DFT results

| formula | space group | system | method | result | experiment |
|---|---|---|---|---|---|
| ScMgSn | Pnma | - | r2SCAN | sizes of spin moments (with spin-orbit coupling, Sc) 0.24 μB; net spin moment (with spin-orbit coupling) 0.46 μB per formula unit | - |
| Mg2MoO5 | P-1 | - | r2SCAN | density 3.80 g/cm³; energy above competing phases 60 meV/atom; cohesive energy 5.46 eV/atom | - |
| Gd3WO6Cl3 | P63/m | at 600 K | r2SCAN | cubic forces at classical thermal displacements percent of harmonic 19; four phonon percent of heat carrying phonons scattering 12; tunnelling percent of conductivity 35 | - |
| LaYNi2 | Pmc21 | - | r2SCAN | states at the Fermi level 0.66 per eV per atom | - |
| La3NiSiS7 | P1 | - | r2SCAN | elastic constant (C24) 2.7 GPa; elastic constant (C25) 3.9 GPa; elastic constant (C26) -1.6 GPa; elastic constant (C34) -3.5 GPa; elastic constant (C35) -3.7 GPa; elastic constant (C36) 1.5 GPa | - |
| ReO3 (rhenium trioxide) | P6/mmm | - | r2SCAN | formation energy -1.7 eV per atom | ReO3 (Pm-3m): formation enthalpy -605 kJ/mol |
| K3AuO | Pm-3m | - | r2SCAN+rVV10 | bulk modulus 24 GPa | - |
| W3Al2Si4 | C2 | - | r2SCAN | permittivity at 633 nm (ε1) 20; permittivity at 633 nm (ε2) 14 | - |
| MoGe | P213 | - | r2SCAN | magnetic moment 0.0 μB per atom | - |
| BaZnCm2S5 | I4/mcm | - | r2SCAN | hole mass (in the ab plane) 0.78 m_e; hole mass (along c) 0.83 m_e | - |
| Na5EuTaP4 | Cc | - | r2SCAN | mean Bader basin volume (Na) 10.7 Å³; mean Bader basin volume (Eu) 21.6 Å³; mean Bader basin volume (Ta) 16.2 Å³; mean Bader basin volume (P) 44.0 Å³ | - |
| rhombohedral perovskite potassium niobate | - | conduction-band electrons | HSE06 + spin-orbit coupling | Seebeck coefficient at 300 K (doping 1e+18 per cm³) -577 μV/K; Seebeck coefficient at 300 K (doping 1e+19 per cm³) -380 μV/K; Seebeck coefficient at 300 K (doping 1e+20 per cm³) -201 μV/K; Seebeck coefficient at 300 K (doping 1e+21 per cm³) -85 μV/K | - |
| Zr4PdAl | I422 | - | r2SCAN | bulk modulus 116 GPa | - |
| Y5NiBi2 | Pnma | - | r2SCAN+rVV10 | states at Fermi level with spin-orbit coupling 0.57 per eV per atom | - |
| K2NaAlF6 (dipotassium sodium hexafluoroaluminate) | Fm-3m | - | r2SCAN | strongest Raman line 560 cm-1; strongest Raman line percent of area 60; strongest Raman line efficiency 5.0 ×10⁻⁹ per cm per sr; total Raman efficiency 8.4 ×10⁻⁹ per cm per sr; mean electronic permittivity 1.95 | - |
| LaPdSi | I41md | - | r2SCAN | plasma energy 3.1 eV; root mean square Fermi speed 0.37 ×10⁶ m/s; coupling weighted logarithmic mean phonon energy 14 meV; coupling weighted root mean square phonon energy 18 meV; lambda times mean square phonon energy 240 meV²; phonon energy below which half of lambda lies 13 meV | - |
| Sr2Pd6As | C2/m | - | r2SCAN | interband ε2 (3 eV) 10; interband ε2 (5 eV) 5.3 | - |
| NbVMo6 | P4/mmm | Ta-on-Nb substitution, site fraction 1/4 | PBEsol | density of states within about 0.4 eV of the Fermi level 0.546 states/eV per atom | - |
| YNi4Ge | Cmmm | - | HSEsol | calculated band gap 0.0 eV | - |
| KLaP2S6 | P21/c | at 600 K | r2SCAN | frequency below which heat is carried (50%) 31 cm-1; frequency below which heat is carried (90%) 61 cm-1 | - |
| Tl2InSn2Cl7 | Imm2 | - | r2SCAN+rVV10 | field gradient Vzz (Tl) -7.34 ×10²¹ V/m²; field gradient's asymmetry (Tl) 0.55; field gradient Vzz (In) -0.90 ×10²¹ V/m²; field gradient's asymmetry (In) 0.78; quadrupole coupling size (In) 16.9 MHz; highest NQR line (In) 2.67 MHz | - |
| chalcopyrite cadmium tin phosphide | I-42d | - | PBE0 | Debye temperature 297 K | Debye temperature 264 K (chalcopyrite) |
| Mg6ZnBi | Amm2 | - | r2SCAN | mean Bader charge (Mg) 1.13 e; mean Bader charge (Zn) -2.22 e; mean Bader charge (Bi) -2.36 e | - |
| K2NaInBr4 | P2/m | - | HSE06 | calculated band gap 3.6 eV | - |